Simulation summary

Crystal, Symmetry, Method, Result
monoclinic BiSn2Au8, C2/m, r2SCAN, "Bi 6s PDOS per atom integrated over occupied states 2.0; bismuth 6s band centre (filled states only, Fermi level at zero) -11.11 eV; Bi 6p PDOS per atom integrated over occupied states 3.2; bismuth 6p band centre (filled states only, Fermi level at zero) -3.39 eV"
tetragonal Pt14CrMo, P4/mmm, r2SCAN, "Mo 4d PDOS per atom integrated over occupied states 5.0; molybdenum 4d band centre (filled states only, Fermi level at zero) -3.61 eV; Cr 3d PDOS per atom integrated over occupied states 4.9; chromium 3d band centre (filled states only, Fermi level at zero) -2.12 eV; Pt 5d PDOS per atom integrated over occupied states 8.9; platinum 5d band centre (filled states only, Fermi level at zero) -3.55 eV"
Zr3C, R-3m, r2SCAN, "Zr 4d PDOS per atom integrated over occupied states 2.9; zirconium 4d band centre (filled states only, Fermi level at zero) -1.67 eV; C 2p PDOS per atom integrated over occupied states 3.3; carbon 2p band centre (filled states only, Fermi level at zero) -3.12 eV"
monoclinic CoAgRbBr5, C2/c, r2SCAN+U+rVV10, Br 4p PDOS per atom integrated over occupied states 5.5; occupied Br 4p band centre relative to the VBM -1.89 eV
tetragonal BiRh2Mg, P4/mmm, r2SCAN, "Rh 4d PDOS per atom integrated over occupied states 8.6; rhodium 4d band centre (filled states only, Fermi level at zero) -2.45 eV; Bi 6s PDOS per atom integrated over occupied states 1.7; bismuth 6s band centre (filled states only, Fermi level at zero) -12.16 eV; Bi 6p PDOS per atom integrated over occupied states 3.3; bismuth 6p band centre (filled states only, Fermi level at zero) -4.71 eV"
LaPd6Sn4, P-6m2, r2SCAN, "La 5d PDOS per atom integrated over occupied states 2.1; lanthanum 5d band centre (filled states only, Fermi level at zero) -2.45 eV; La 4f PDOS per atom integrated over occupied states 0.2; lanthanum 4f band centre (filled states only, Fermi level at zero) -2.04 eV; Pd 4d PDOS per atom integrated over occupied states 9.3; palladium 4d band centre (filled states only, Fermi level at zero) -3.30 eV"
HgZnTe2, P-4m2, r2SCAN+rVV10, Te 5p PDOS per atom integrated over occupied states 4.9; occupied Te 5p band centre relative to the VBM -2.56 eV
tetragonal GaZn2Ir5B2, P4/mbm, r2SCAN, "Ir 5d PDOS per atom integrated over occupied states 8.1; iridium 5d band centre (filled states only, Fermi level at zero) -3.25 eV; Zn 3d PDOS per atom integrated over occupied states 10; zinc 3d band centre (filled states only, Fermi level at zero) -7.26 eV; Ga 4s PDOS per atom integrated over occupied states 1.1; gallium 4s band centre (filled states only, Fermi level at zero) -8.04 eV"
triclinic InZn3AgS5, P1, r2SCAN, Ag 4d PDOS per atom integrated over occupied states 9.8; occupied Ag 4d band centre relative to the VBM -2.59 eV; Zn 3d PDOS per atom integrated over occupied states 10; occupied Zn 3d band centre relative to the VBM -6.40 eV; In 5s PDOS per atom integrated over occupied states 0.9; occupied In 5s band centre relative to the VBM -6.87 eV
HfZrPt2Cu2In2, P-4m2, r2SCAN, "Cu 3d PDOS per atom integrated over occupied states 9.7; copper 3d band centre (filled states only, Fermi level at zero) -3.17 eV; In 5s PDOS per atom integrated over occupied states 1.1; indium 5s band centre (filled states only, Fermi level at zero) -6.76 eV; In 5p PDOS per atom integrated over occupied states 2.6; indium 5p band centre (filled states only, Fermi level at zero) -3.45 eV"
orthorhombic C5H6NO3P, Pna21, r2SCAN+rVV10, C 2p PDOS per atom integrated over occupied states 2.9; occupied C 2p band centre relative to the VBM -4.59 eV; H 1s PDOS per atom integrated over occupied states 0.6; occupied H 1s band centre relative to the VBM -6.00 eV; P 3p PDOS per atom integrated over occupied states 1.3; occupied P 3p band centre relative to the VBM -4.94 eV
monoclinic C2H12F4N2O2V, P21, r2SCAN+U+rVV10, C 2p PDOS per atom integrated over occupied states 2.9; occupied C 2p band centre relative to the VBM -6.20 eV; O 2p PDOS per atom integrated over occupied states 4.9; occupied O 2p band centre relative to the VBM -3.95 eV; F 2p PDOS per atom integrated over occupied states 5.6; occupied F 2p band centre relative to the VBM -4.37 eV
orthorhombic Zr6Hf3O, Cmc21, r2SCAN, "Hf 5d PDOS per atom integrated over occupied states 2.9; hafnium 5d band centre (filled states only, Fermi level at zero) -1.61 eV; Zr 4d PDOS per atom integrated over occupied states 3.0; zirconium 4d band centre (filled states only, Fermi level at zero) -1.59 eV; O 2p PDOS per atom integrated over occupied states 4.8; oxygen 2p band centre (filled states only, Fermi level at zero) -7.28 eV"
hexagonal CrTiC2, P63/mmc, r2SCAN, "Ti 3d PDOS per atom integrated over occupied states 2.8; titanium 3d band centre (filled states only, Fermi level at zero) -3.92 eV; Cr 3d PDOS per atom integrated over occupied states 5.0; chromium 3d band centre (filled states only, Fermi level at zero) -3.13 eV; C 2p PDOS per atom integrated over occupied states 3.2; carbon 2p band centre (filled states only, Fermi level at zero) -4.19 eV"
tetragonal NiUSb2, P4/nmm, r2SCAN, "U 6d PDOS per atom integrated over occupied states 2.9; U 5f PDOS per atom integrated over occupied states 3.0; uranium 5f band centre (filled states only, Fermi level at zero) -0.93 eV; Ni 3d PDOS per atom integrated over occupied states 8.9; nickel 3d band centre (filled states only, Fermi level at zero) -1.90 eV; Sb 5s PDOS per atom integrated over occupied states 1.5"
triclinic C18H22N2O4, P-1, r2SCAN+rVV10, N 2p PDOS per atom integrated over occupied states 3.6; occupied N 2p band centre relative to the VBM -3.73 eV
monoclinic CuTlAsO4, C2/c, r2SCAN+U, Tl 6s PDOS per atom integrated over occupied states 1.8; occupied Tl 6s band centre relative to the VBM -2.55 eV; Tl 6p PDOS per atom integrated over occupied states 0.6; occupied Tl 6p band centre relative to the VBM -2.46 eV; Cu 3d PDOS per atom integrated over occupied states 9.2; occupied Cu 3d band centre relative to the VBM -3.68 eV
triclinic C6H8O6U, P-1, r2SCAN+rVV10, C 2p PDOS per atom integrated over occupied states 2.7; occupied C 2p band centre relative to the VBM -3.73 eV; O 2p PDOS per atom integrated over occupied states 4.5; occupied O 2p band centre relative to the VBM -2.42 eV
orthorhombic GaLa2Ge3, Fmmm, r2SCAN, "Ga 4p PDOS per atom integrated over occupied states 2.1; gallium 4p band centre (filled states only, Fermi level at zero) -3.43 eV; Ge 4s PDOS per atom integrated over occupied states 1.3; germanium 4s band centre (filled states only, Fermi level at zero) -8.87 eV; Ge 4p PDOS per atom integrated over occupied states 2.7; germanium 4p band centre (filled states only, Fermi level at zero) -3.26 eV"
orthorhombic ScCuBaTe2S, Cmcm, r2SCAN+rVV10, Ba 5p PDOS per atom integrated over occupied states 6.0; occupied Ba 5p band centre relative to the VBM -13.51 eV; Cu 3d PDOS per atom integrated over occupied states 9.8; occupied Cu 3d band centre relative to the VBM -2.30 eV; Sc 3d PDOS per atom integrated over occupied states 1.7; occupied Sc 3d band centre relative to the VBM -2.75 eV
orthorhombic MgTl2CsF5, Immm, r2SCAN, Cs 5p PDOS per atom integrated over occupied states 5.9; occupied Cs 5p band centre relative to the VBM -5.78 eV; Tl 6s PDOS per atom integrated over occupied states 1.8; occupied Tl 6s band centre relative to the VBM -2.15 eV; Tl 6p PDOS per atom integrated over occupied states 0.5; occupied Tl 6p band centre relative to the VBM -2.62 eV
RbK2UBr6, R3, r2SCAN+U, Rb 4p PDOS per atom integrated over occupied states 6.0; occupied Rb 4p band centre relative to the VBM -11.34 eV; K 3p PDOS per atom integrated over occupied states 6.0; occupied K 3p band centre relative to the VBM -14.10 eV; U 6d PDOS per atom integrated over occupied states 1.7; U 5f PDOS per atom integrated over occupied states 3.2
orthorhombic AlGa2Mg3, Ibam, r2SCAN, "Ga 4s PDOS per atom integrated over occupied states 1.5; gallium 4s band centre (filled states only, Fermi level at zero) -6.21 eV; Ga 4p PDOS per atom integrated over occupied states 3.2; gallium 4p band centre (filled states only, Fermi level at zero) -2.54 eV; Al 3p PDOS per atom integrated over occupied states 2.4; aluminum 3p band centre (filled states only, Fermi level at zero) -4.31 eV"
cubic GaCuRhMg, F-43m, r2SCAN, "Rh 4d PDOS per atom integrated over occupied states 8.7; rhodium 4d band centre (filled states only, Fermi level at zero) -2.59 eV; Cu 3d PDOS per atom integrated over occupied states 9.8; copper 3d band centre (filled states only, Fermi level at zero) -3.51 eV; Ga 4s PDOS per atom integrated over occupied states 1.3; gallium 4s band centre (filled states only, Fermi level at zero) -7.48 eV"
tetragonal ZnAu2Cu4, I4/mmm, r2SCAN, "Cu 3d PDOS per atom integrated over occupied states 9.8; copper 3d band centre (filled states only, Fermi level at zero) -2.78 eV; Au 5d PDOS per atom integrated over occupied states 9.7; gold 5d band centre (filled states only, Fermi level at zero) -5.08 eV; Zn 3d PDOS per atom integrated over occupied states 10; zinc 3d band centre (filled states only, Fermi level at zero) -7.78 eV"
rhombohedral CuCo3Sb12, R-3, r2SCAN, "Co 3d PDOS per atom integrated over occupied states 8.0; cobalt 3d band centre (filled states only, Fermi level at zero) -2.07 eV; Cu 3d PDOS per atom integrated over occupied states 9.7; copper 3d band centre (filled states only, Fermi level at zero) -4.00 eV; Sb 5s PDOS per atom integrated over occupied states 1.7; antimony 5s band centre (filled states only, Fermi level at zero) -9.63 eV"
monoclinic Ir5Co3, C2/c, r2SCAN, "Co 3d PDOS per atom integrated over occupied states 7.6; cobalt 3d band centre (filled states only, Fermi level at zero) -2.80 eV; Ir 5d PDOS per atom integrated over occupied states 7.9; iridium 5d band centre (filled states only, Fermi level at zero) -3.85 eV"
hexagonal CrTiAs, P-62m, r2SCAN, "As 4p PDOS per atom integrated over occupied states 3.9; arsenic 4p band centre (filled states only, Fermi level at zero) -4.83 eV"
cubic ZnCuLa2, Fm-3m, r2SCAN, "Zn 3d PDOS per atom integrated over occupied states 9.9; zinc 3d band centre (filled states only, Fermi level at zero) -7.26 eV"
tetragonal Ca9SrBa2, P4/mmm, r2SCAN, "Ba 5p PDOS per atom integrated over occupied states 6.0; barium 5p band centre (filled states only, Fermi level at zero) -14.35 eV"
tetragonal Ga3Ag4MgLa2, P-4m2, r2SCAN, "La 5d PDOS per atom integrated over occupied states 2.1; lanthanum 5d band centre (filled states only, Fermi level at zero) -1.93 eV; La 4f PDOS per atom integrated over occupied states 0.1; lanthanum 4f band centre (filled states only, Fermi level at zero) -1.48 eV; Ag 4d PDOS per atom integrated over occupied states 9.7; silver 4d band centre (filled states only, Fermi level at zero) -5.22 eV"
monoclinic NbZrMg2N4, P2/m, r2SCAN, "Zr 4d PDOS per atom integrated over occupied states 2.2; zirconium 4d band centre (filled states only, Fermi level at zero) -4.93 eV; Nb 4d PDOS per atom integrated over occupied states 3.1; niobium 4d band centre (filled states only, Fermi level at zero) -4.75 eV; N 2p PDOS per atom integrated over occupied states 4.4; nitrogen 2p band centre (filled states only, Fermi level at zero) -4.43 eV"